Computed values

r2SCAN+rVV10 predicts that BaAg2SnSe2S2 (C2) has an elastic constant (C11) of 52.7 GPa, an elastic constant (C12) of 34.2 GPa, an elastic constant (C13) of 21.5 GPa, an elastic constant (C22) of 92.2 GPa, an elastic constant (C23) of 35.0 GPa and an elastic constant (C33) of 51.4 GPa.
hybrid DFT (HSE06) predicts that a Ru interstitial defect (Ru_i) in 4H-SiC has an emission width at 300 K (hole capture at charge +1) of 0.43 eV.
DFT (r2SCAN) gives the (331) facet of TaCoSi (F-43m) (without spin polarization) (remark: may be polar) a surface energy of 3.1 J/m².
DFT (r2SCAN) predicts that alpha-Ga has a unscreened plasma energy of free electrons of 5.73 eV, a least unscreened plasma energy over polarisations of 2.79 eV, a lowest plasmon of 13.83 eV, a sunlight absorbed by an opaque piece of 32 %, a daylight through a 10 nm film of 8 % and a width of hyperbolic range of 0.42 eV.
hybrid DFT (HSE06) predicts that the (010) facet of Ag3FeF8 (P1) (top layer 2 F, then 2 Ag, from the bulk band edges) has a surface ionization energy of 7.3 eV.
r2SCAN shifted to the HSE06 gap gives BaCa2MoO6 (R-3) a refractive index at long wavelengths of 1.98, an electronic permittivity of 3.93, a refractive index at 589 nm of 2.06, a birefringence at long wavelengths of 0.051, a birefringence at 589 nm of 0.058 and a Abbe number of 18.
DFT (LDA) predicts that NiCo6Pt (P-6m2) has a bulk modulus of 270 GPa.
DFT (r2SCAN) gives CaY5Zn6 (Cmmm) an elastic constant (C44) of 47.4 GPa, an elastic constant (C55) of 47.1 GPa and an elastic constant (C66) of 23.9 GPa.
DFT (r2SCAN) predicts that Ti2NiIr2CuAl2 (P-4m2) has a quadrupole coupling size (Ni) of 0.392 MHz, a highest NQR line (Ni) of 0.219 MHz, a field gradient Vzz (Cu) of -0.17 ×10²¹ V/m², a field gradient's asymmetry (Cu) of 0.19, a quadrupole coupling size (Cu) of 0.889 MHz and a highest NQR line (Cu) of 0.447 MHz.
DFT (r2SCAN) gives ScSbO3 (R3m) a largest Pockels coefficient of 6.11 pm/V, a largest n3r of 49.5 pm/V and a largest n3r over the permittivity along the field of 5.73 pm/V.
WC predicts that B5Al3N4As4 (R3m) has a density of states within about 0.4 eV of the Fermi level of 0.141 states/eV per atom.
DFT (PBEsol) gives a neutral Ru antisite on the Al site (Ru_Al) (8-fold site) in Ru3PtAl4 (R-3m) (32-atom host supercell) a density of states within about 0.4 eV of the Fermi level of 0.475 states/eV per atom.
r2SCAN shifted to the HSE06 gap gives CuMgScS3 (P21/m) a theoretical onset above band gap of 1.04 eV, an onset of direct absorption at 10 per μm of 3.18 eV, a direct absorption at 589 nm of 0.091 per μm and an efficiency of an ideal solar cell 0.5 μm thick by direct absorption of 8.9 %.
DFT (r2SCAN) predicts that NbCo2B2 (Cmc21) has a shear modulus of 147 GPa, a Young's modulus of 374 GPa, a Poisson ratio of 0.27, a density of 8.01 g/cm³, a hydrostatic bulk modulus of 273 GPa and a universal anisotropy index of 0.52.
DFT (r2SCAN) predicts that HfRhPtAu (I-4m2) has a nearest neighbours (Hf–Pt) of 2.82 Å, a nearest neighbours (Hf–Rh) of 2.82 Å and a nearest neighbours (Rh–Au) of 2.82 Å.
linear response in r2SCAN predicts that BaCa6Mg6 (R3m) (spin-orbit: if heavy) has an electron-phonon coupling λ of 0.31.